Crystal	Space group	Method	Remark	Result
CHfMoN	P3m1	DFT (r2SCAN)	-	unit cell volume 44.63 Å³; number of formula units Z 1
Al$_6$As$_5$Bi$_2$Ga	R3m	GFN1-xTB (tight binding)	-	unit cell volume (hexagonal axes) 1089 Å³; number of formula units Z 3; volume per atom 25.94 Å³
orthorhombic Hf2SrBaO6	Cmmm	vdW-DF-cx	-	conventional cell volume 283.3 Å³; number of formula units Z 2
C$_2$GeW	R3m	DFT (PBEsol)	-	volume of the conventional unit cell (hexagonal axes) 148.7 Å³; number of atoms in the cell 12
IrNi$_3$ intermetallic	Pm-3m	DFT (PBEsol)	-	unit cell volume 45.33 Å³; number of atoms in the cell 4; volume per atom 11.33 Å³
yttrium gold germanide (Y$_3$Au$_4$Ge$_4$)	Immm	DFT (r2SCAN)	-	unit cell volume 441.5 Å³; number of atoms in the cell 22
rubidium barium calcium chloride (Rb$_2$BaCaCl$_6$)	P2$_1$/c	r2SCAN+rVV10	-	unit cell volume 654.8 Å³; number of atoms in the cell 20
Ti$_2$NiPd intermetallic	P4mm	EAM (force field)	doubtful: it relaxed to a cell whose proportions differ from the given one's by over 8%	conventional cell volume 62.07 Å³; number of atoms in the cell 4
Cl$_2$INa	R-3m	SCAN	-	unit cell volume (hexagonal axes, 12 atoms) 361.6 Å³; volume per atom 30.14 Å³
Pd$_2$CoNi intermetallic	P3m1	DFT (PBEsol)	-	unit cell volume (4 atoms) 51.03 Å³; volume per atom 12.76 Å³
Rb$_2$K$_2$AuBi intermetallic	P-6m2	r2SCAN+rVV10	-	volume of the unit cell (Z = 1) 232.1 Å³
lead zirconium oxide (PbZrO$_3$)	I4/m	hybrid DFT (HSE06)	-	unit cell volume 702.0 Å³; number of atoms in the cell 40
magnesium mercury zinc selenide (Mg$_2$HgZnSe$_4$)	Cm	DFT (r2SCAN)	-	conventional cell volume 418.0 Å³; number of atoms in the cell 16
sodium thallium bromide (Na$_3$Tl$_2$Br$_5$)	C2/m	PET-MAD-S 1.6 (machine-learned potential)	-	conventional cell volume 625.1 Å³; number of atoms in the cell 20
cesium calcium thorium oxide (Cs$_2$CaThO$_4$)	Pnnm	DFT (r2SCAN)	-	unit cell volume 317.6 Å³; number of formula units Z 2; volume per atom 19.85 Å³
Ta$_3$V$_8$Pt intermetallic	R3m	DFT (r2SCAN)	-	volume of the conventional unit cell (hexagonal axes) 525.6 Å³; number of formula units Z 3
Ga$_5$N$_2$P$_3$	R3m	DFT (PBEsol)	-	volume of the unit cell (hexagonal axes, Z = 3) 492.9 Å³
Cu2CdSnSeTe3	Cm	DFT (PBEsol)	-	unit cell volume 447.2 Å³; number of formula units Z 2; volume per atom 27.95 Å³
Ca$_2$HgO$_4$	C2/m	DFT (r2SCAN)	-	unit cell volume (14 atoms) 216.4 Å³
sodium antimonide (NaSb)	P2$_1$/c	DFT (r2SCAN)	-	volume of the conventional unit cell (Z = 8) 477.3 Å³
Al$_3$C$_2$GaO$_2$	Fmm2	DFT (r2SCAN)	-	cell volume V 365.3 Å³; number of atoms in the cell 32
ScTa$_3$ intermetallic	Fm-3m	hybrid DFT (HSE06)	-	volume of the unit cell (16 atoms) 304.8 Å³
potarite (HgPd)	P4/mmm	DFT (r2SCAN)	-	volume of the conventional unit cell (Z = 1) 34.98 Å³
Ba$_2$NiO$_3$PSc	P4/nmm	DFT (r2SCAN)	-	cell volume V (Z = 2) 275.4 Å³
Ga$_5$P$_4$Sb	I-4m2	PET-OMat-S (machine-learned potential)	-	conventional cell volume 450.5 Å³; number of formula units Z 2
HfGeSiS6	P2	DFT-LDA	doubtful: it relaxed to a cell whose proportions differ from the given one's by over 8%	unit cell volume 266.8 Å³; number of atoms in the cell 9
Cu$_2$Al$_3$ intermetallic	R-3m	PET-OMat-S (machine-learned potential)	-	cell volume V (hexagonal axes) 213.4 Å³; number of formula units Z 3
hafnium zirconium titanium nitride (HfZr$_2$TiN$_4$)	C2/m	DFT (PBEsol)	-	unit-cell volume 177.9 Å³; number of formula units Z 2; volume per atom 11.12 Å³
chalcopyrite GaLiTe$_2$	-	PET-MAD-S 1.6 (machine-learned potential)	-	unit cell volume (16 atoms) 478.9 Å³
Pd7Al	I4/mmm	HSE12	-	conventional cell volume (16 atoms) 235.0 Å³; volume per atom 14.69 Å³
As$_2$Ga$_3$P	P3m1	PET-OMat-S (machine-learned potential)	-	volume of the conventional unit cell (Z = 2) 273.7 Å³
AlCsSi$_7$Te$_{12}$	P1	DFT (PBEsol)	-	cell volume V (Z = 1) 923.0 Å³